Calculated properties

Hf8Al4CN3 (P-3m1) was studied in PET-OMat-S (machine-learned potential), where its cell volume V (16 atoms) equals 256.9 Å³.
Within DFT (r2SCAN), cubic Hf3TaAs (Pm-3m) is found to have a cell volume V (Z = 1) of 115.2 Å³.
monoclinic K2PuSnS4 (P2/m) was studied in r²SCAN+rVV10, where its unit cell volume (8 atoms) equals 210.7 Å³ and its volume per atom equals 26.34 Å³.
trigonal BeCd2S3 (P-3m1) was studied in r²SCAN+D3(BJ)-ATM, where its unit cell volume equals 104.3 Å³ and its number of formula units Z equals 1.
Within DFT (r2SCAN), tetragonal Ni4PtB3 (I4/mcm) is found to have a unit cell volume (32 atoms) of 296.6 Å³ and a volume per atom of 9.270 Å³.
Within r²SCAN+U, MgMn2O4 (I41/amd) is found to have a volume of the conventional unit cell of 306.0 Å³ and a number of atoms in the cell of 28.
Within PET-OMAD-S (machine-learned potential), double perovskite Ba2ZnMoO6 is found to have a unit cell volume of 526.8 Å³ and a number of formula units Z of 4.
Within rVV10, ZrSnS2Se2 (C2/m) is found to have a volume of the conventional unit cell (12 atoms) of 303.7 Å³.
Within DFT (r2SCAN), tetragonal AgPdIrF6 (P42nm) is found to have a unit cell volume (Z = 2) of 259.7 Å³ and a volume per atom of 14.43 Å³.
Within MACE-MPA-0 (machine-learned potential), ScNiC2 (P4/nmm) is found to have a cell volume V of 83.24 Å³ and a number of formula units Z of 2.
RbP3O8 (P1) was studied in DFT (r2SCAN), where its volume of the unit cell (Z = 1) equals 216.6 Å³.
orthorhombic Rb2CaSe2 (Ibam) was studied in r²SCAN+rVV10, where its conventional cell volume (Z = 4) equals 755.4 Å³.
tetragonal Ca4La3Mg5Ag6Au5Te7 (P4mm) was studied in DFT-PBEsol, where its unit cell volume (Z = 2) equals 1452 Å³ and its volume per atom equals 24.20 Å³.
Within PET-MAD-S 1.6 (machine-learned potential), tetragonal ScAg2O4 (I41/a) is found to have a unit cell volume (Z = 4) of 321.9 Å³.
Within PET-OMAD-S (machine-learned potential), monoclinic Sn4S2SeTe (Cm) is found to have a conventional cell volume of 417.8 Å³ and a number of formula units Z of 2.
CsRb3Pd2Te4 (C2) was studied in PET-OMat-S (machine-learned potential), where its volume of the unit cell equals 744.2 Å³ and its number of formula units Z equals 2.